{"formula": "Ca2Pt4Sn3Sb", "sg": "P-4m2", "xc": "r2SCAN meta-GGA", "hyperbolic bandwidth [eV]": 0.00, "average interband dielectric loss factor ε″ over the 800–2500 nm band": 39}
{"formula": "Ca-Rh-Zn compound Ca4RhZn3", "sg": "Pmm2, orthorhombic", "xc": "r2SCAN meta-GGA", "hyperbolic bandwidth [eV]": 0.00, "average interband dielectric loss factor ε″ over the 800–2500 nm band": 33}
{"formula": "Cu3Au3Al2", "sg": "Pmmm", "xc": "r2SCAN meta-GGA", "hyperbolic bandwidth [eV]": 0.00, "average interband dielectric loss factor ε″ over the 800–2500 nm band": 15}
{"formula": "Ca6ZnIn", "sg": "I4/mmm", "xc": "r2SCAN meta-GGA", "hyperbolic bandwidth [eV]": 0.00, "average interband dielectric loss factor ε″ over the 800–2500 nm band": 33}
{"formula": "Y-Mg-Ni compound YMgNi", "sg": "C2/m, monoclinic", "xc": "r2SCAN meta-GGA", "hyperbolic bandwidth [eV]": 0.00, "average interband dielectric loss factor ε″ over the 800–2500 nm band": 38}
{"formula": "Ni-Mn-In compound Ni2MnIn", "sg": "I4/mmm, tetragonal", "xc": "r2SCAN meta-GGA", "hyperbolic bandwidth [eV]": 0.00, "average interband dielectric loss factor ε″ over the 800–2500 nm band": 10}
{"formula": "Sn3As (tin arsenide)", "sg": "Pmm2, orthorhombic", "xc": "r2SCAN+rVV10", "hyperbolic bandwidth [eV]": 0.00, "average interband dielectric loss factor ε″ over the 800–2500 nm band": 63}
{"formula": "Mn-Cu-Ga compound MnCu4Ga", "sg": "Cmmm, orthorhombic", "xc": "r2SCAN meta-GGA", "hyperbolic bandwidth [eV]": 0.00, "average interband dielectric loss factor ε″ over the 800–2500 nm band": 19}
{"formula": "Mg-Pt-Cu compound Mg3Pt2Cu", "sg": "Cmmm, orthorhombic", "xc": "r2SCAN meta-GGA", "hyperbolic bandwidth [eV]": 0.00, "average interband dielectric loss factor ε″ over the 800–2500 nm band": 41}
{"formula": "Sr-Mg-Au compound SrMg3Au", "sg": "P21/m, monoclinic", "xc": "r2SCAN meta-GGA", "hyperbolic bandwidth [eV]": 0.00, "average interband dielectric loss factor ε″ over the 800–2500 nm band": 43}
{"formula": "NbS2 (niobium disulfide)", "sg": "R-3m, rhombohedral", "xc": "r2SCAN+rVV10", "hyperbolic bandwidth [eV]": 0.19, "average interband dielectric loss factor ε″ over the 800–2500 nm band": 8.4}
{"formula": "Y-Mg-Ga compound YMgGa3", "sg": "I-4m2, tetragonal", "xc": "r2SCAN meta-GGA", "hyperbolic bandwidth [eV]": 0.00, "average interband dielectric loss factor ε″ over the 800–2500 nm band": 36}